Calculated properties

At the r2SCAN+U+rVV10 level, KCoRhCl6 (C2) shows a unit cell volume of 456.5 Å³ and a number of atoms in the cell of 18. According to PBE, ScAlO3 (scandium orthoaluminate) (R-3) has a unit cell volume (hexagonal axes) of 309.3 Å³ and a number of atoms in the cell of 30. According to LDA, Ti4GaGeN2 (P-6m2) has a unit cell volume of 98.39 Å³ and a number of atoms in the cell of 8. At the r2SCAN+rVV10 level, BaPt3Zn5 (Cmcm) shows a unit-cell volume (Z = 4) of 671.8 Å³. According to PBE+D3(BJ), Al2SbPO8 (P222) has a cell volume (12 atoms) of 179.6 Å³ and a volume per atom of 14.97 Å³. At the LDA level, NiCuAl2 (R3m) shows a cell volume V (hexagonal axes) of 151.3 Å³, a number of atoms in the cell of 12 and a volume per atom of 12.61 Å³. According to r²SCAN, GeNb3C3Sn (Amm2) has a unit cell volume (Z = 2) of 270.6 Å³. According to HSE06, V7TiAl7BO28 (P1) has a conventional cell volume of 485.8 Å³ and a number of formula units Z of 1. At the r²SCAN level, SrLi5O2N (P63/mmc) shows a cell volume V of 187.7 Å³ and a number of formula units Z of 2. According to PET-MAD-S 1.6+D3(BJ) (machine-learned potential), AlIn2As3 (P3m1) has a volume of the unit cell (Z = 1) of 156.7 Å³. According to r²SCAN, Nb7GaO12 (R3) has a volume of the unit cell (hexagonal axes, Z = 3) of 799.8 Å³. At the r2SCAN+SOC level, Al3GaP2Sb2 (Amm2) shows a unit cell volume (16 atoms) of 393.3 Å³ and a volume per atom of 24.58 Å³.